Calculated properties

Compound	Symmetry	Case	lab value	Method	Remark	Result
orthorhombic sodium rhodanide	#62	-	-	r2SCAN	-	net magnetic moment μ 0.00 μB/atom
tetragonal VW2Mo5	#139	-	-	PBEsol	-	near-Fermi-level density of states (DOS, window half-width ≈ 0.2 eV) 0.512 states/eV per atom; G_VRH 125.5 GPa; Hill-averaged Young's modulus 327.6 GPa; elastic tensor component C11 444.5 GPa; elastic tensor component C12 224.3 GPa; elastic tensor component C13 175.5 GPa
tetragonal Sr4BiAsO	#107	-	-	r2SCAN+rVV10	-	r.m.s. amplitude of thermal vibration of O along the c-axis at T = 298 K 0.117 Å; r.m.s. amplitude of thermal vibration of O transverse to the c-axis at T = 298 K 0.085 Å
orthorhombic Be2Cd2STe3	#25	using the Be2Hg2STe3 cell parameters	-	HISS	-	computed energy gap 2.29 eV
LaPdAlGa	Amm2	1 + 1 superlattice	-	r2SCAN	-	near-Fermi-level density of states (DOS, window half-width ≈ 0.4 eV) 0.652 states/eV per atom
monoclinic Cs2Mn(SO4)2·6H2O	#14	-	-	r2SCAN+U	-	mh* (21° from a) 36 m_e
InGaZnO4	P2/m	vacancy of In next to interstitial H, an ordered alloy	-	HSE06	v_In–H_i(+2) can rearrange into a lower defect; the host may rearrange around v_In–H_i(+2); the host may rearrange around v_In(0)	Eb (p-type limit, EF = Ev, energy cost of separating the pair) 1.79 eV
rhombohedral Y3MgFe8	#160	-	-	r2SCAN	-	Vzz(Mg) -0.01 ×10²¹ V/m²
tetragonal Zr2GeSiSe2	#115	-	-	HSE06	-	computed energy gap 0.00 eV
monoclinic AgHgCl4	#14	-	-	r2SCAN+rVV10 shifted to the HSE06 gap	-	n (λ = 589 nm, E at 12° to c) 1.40; RI at 589 nm (vibration direction 16° from a) 1.80; refractive index at 589 nm for light polarized along b 2.24
ScNiPdSn	F-43m	-	-	r2SCAN	-	electronic density of states at the Fermi level N(EF) 0.49 per eV per atom
tetragonal Y2MnPdC	#123	-	-	r2SCAN	-	CIE L* 71; CIELAB a* (+ red, − green) 6; b* (CIELAB color) 3; colour coordinate C* (CIELAB) 7
rhombohedral SrCa8Ag6	#148	-	-	r2SCAN	-	ρλ along the worst axis 21.7 ×10⁻¹⁶ Ω m²
cubic K4IBr3	#221	-	-	r2SCAN+rVV10	-	energy above the ground-state hull 16 meV/atom; cohesive energy per atom 3.09 eV per atom; volumetric mass density 2.92 g/cm³; formation energy with SOC -1.886 eV per atom
monoclinic MgFe2Cl8	#12	-	-	r2SCAN+U+rVV10	-	shortest Fe–Cl bond length 2.15 Å; shortest Mg–Cl bond length 2.50 Å
trigonal BaPdIrO6	#149	-	-	r2SCAN	-	maximum spin moment within an atomic sphere 1.05 μ_B
orthorhombic TiW3	#71	-	-	PBEsol	-	computed energy gap 0.00 eV
Pb3ZrTi2O9	Cm	Pb on Zr's site	-	r2SCAN with HSE06 band edges	-	ZPL energy for electron capture by the -1 charge state 1.86 eV; relaxation energy E_rel (electron capture, initial charge -1) 0.89 eV; mean phonon energy ħω for electron capture at q = -1 68 meV; lower limit of the Huang-Rhys parameter for electron capture at q = -1 13.2; classical nonradiative multiphonon (NMP) barrier for electron capture in charge state -1 0.26 eV; photoluminescence peak energy for radiative recombination of a conduction-band electron with the defect in charge state -1 0.96 eV
ZnTe	F-43m	-	formation enthalpy -28.1 kcal/mol, or -0.609 eV/atom (298 K)	r2SCAN	-	E_form -0.57 eV per atom
tetragonal Ir3Ni2	#139	-	-	PET-OMat-S (machine-learned potential)	-	E_form 0.04 eV per atom
tetragonal Ga2SbP	#122	(1 0 2) slab	-	r2SCAN+rVV10	-	specific surface energy 0.82 J/m2
Nb4Co2C	Fd-3m	-	-	r2SCAN + spin-orbit coupling	-	Co orbital moment for magnetization along the a axis 0.091 μ_B
monoclinic CsLiZrSe3	#11	-	-	r2SCAN+rVV10	-	magnitude of the Li quadrupole coupling constant 0.019 MHz; highest zero-field quadrupole resonance frequency of the Li nuclei 0.011 MHz; Vzz(Zr) -3.87 ×10²¹ V/m²; (Vxx − Vyy)/Vzz at the Zr site 0.30; magnitude of the Zr quadrupole coupling constant 16.5 MHz; highest zero-field quadrupole resonance frequency of the Zr nuclei 4.85 MHz
tetragonal LiAl7	#123	-	-	r2SCAN	-	intrinsic London penetration depth from r²SCAN, with any correction for spin-orbit coupling 25 nm; intrinsic coherence length ξ0 (r²SCAN, SOC-corrected where applicable) 1672 nm; λ⟨ω²⟩ (r2SCAN, with any SOC correction) 382 meV²; electron-phonon-coupling-weighted log-average phonon energy 26.7 meV